First-principles data

When intermetallic Ta6AgAu3 [Amm2] is calculated with EAM (force field) (remark: doubtful: it relaxed to a cell whose proportions differ from the given one's by over 8%), the unit cell volume is 364.5 Å³ and the number of formula units Z is 2.
We ran DFT-LDA on Mg3ZnO4 [R-3m] and found that its unit cell volume (hexagonal axes, 24 atoms) is 220.6 Å³.
When TiSSe [P63mc] is calculated with PBE+D3(BJ), the unit-cell volume (Z = 2) is 118.5 Å³ and the volume per atom is 19.75 Å³.
We ran DFT (r2SCAN) on intermetallic Mg6CuGa2 [P-62m] and found that its volume of the conventional unit cell is 170.7 Å³, its number of atoms in the cell is 9 and its volume per atom is 18.97 Å³.
When Mn3FeSi4 [R3] is calculated with DFT-LDA, the unit-cell volume (hexagonal axes) is 258.4 Å³ and the number of atoms in the cell is 24.
When intermetallic YZn2 [P-62m] is calculated with DFT (r2SCAN), the unit cell volume (Z = 3) is 176.5 Å³.
We ran r2SCANh on indium gallium aluminum nitride (In2GaAlN4) [I-4] and found that its conventional cell volume is 206.6 Å³ and its number of formula units Z is 2.
We ran DFT (r2SCAN) on terbium gold germanide (TbAuGe) [P63mc] and found that its unit-cell volume is 125.7 Å³, its number of formula units Z is 2 and its volume per atom is 20.95 Å³.
When Cs2BaNp2S7 [I4/mmm] is calculated with r2SCAN+rVV10, the unit cell volume (24 atoms) is 739.0 Å³.
When yttrium scandium indium arsenide (Y3Sc2InAs6) [P3m1] is calculated with DFT (PBEsol), the unit-cell volume (12 atoms) is 267.1 Å³.
When ordered Mg0.8Zn0.2O [R-3m] is calculated with DFT (PBE), the cell volume (hexagonal axes, 30 atoms) is 291.1 Å³.
When intermetallic Ba5RhAu2 [C2/c] is calculated with DFT (r2SCAN), the volume of the unit cell (32 atoms) is 1259 Å³.